Simulation summary

- B19 MoPt, under uniaxial strain of +0.5% in the [001] direction: HSE06 lowest zone-centre optic mode frequency (negative when imaginary) 98.54 cm^-1
- Ti7In (Fm-3m, no. 225): PET-MAD-S 1.6 (machine-learned potential) lowest zone-centre optic mode frequency (negative when imaginary) 109.3 cm^-1
- Bi2S3 (R-3c), +1.6% uniaxial strain along [0001]: HSE06 lowest zone-centre optic mode frequency (negative when imaginary) 26.63 cm^-1
- ZrTeS4 (P2/m): LDA lowest zone-centre optic mode frequency (negative when imaginary) 54.92 cm^-1
- Na7TaO6 (R3, no. 146): PBEsol lowest zone-centre optic mode frequency (negative when imaginary) 71.17 cm^-1, mean high-frequency relative permittivity 3.333, zero-frequency electronic refractive index (directional average) 1.826, birefringence (n_e − n_o) -0.023
- Ni8B3C (P422, no. 89): SevenNet-l3i5 (machine-learned potential) lowest zone-centre optic mode frequency (negative when imaginary) -335.4 cm^-1
- FePdPt2 (P4/mmm, no. 123), under uniaxial strain of -1.5% in the [110] direction: PET-OMat-S (machine-learned potential) lowest zone-centre optic mode frequency (negative when imaginary) 99.01 cm^-1
- BiAlTe3 (P2_1/m, no. 11): PBEsol lowest zone-centre optic mode frequency (negative when imaginary) 29.55 cm^-1, lattice thermal conductivity at 300 K, averaged over x, y and z 1.147 W/(m K), average lattice thermal conductivity of the isotopically pure crystal at 300 K 1.151 W/(m K)
- GaAlBSb3 (Imm2, no. 44): MACE-MPA-0 (machine-learned potential) lowest zone-centre optic mode frequency (negative when imaginary) 54.38 cm^-1
- SrMgIn4Pd2 (Immm): PBEsol lowest zone-centre optic mode frequency (negative when imaginary) 66.13 cm^-1
- SnGe7Si4 (P1, no. 1), under biaxial strain of +1.6% in the (001) plane: PBEsol lowest zone-centre optic mode frequency (negative when imaginary) 60.54 cm^-1
- SnO2 (I4/m, no. 87): r²SCAN lowest zone-centre optic mode frequency (negative when imaginary) 88.20 cm^-1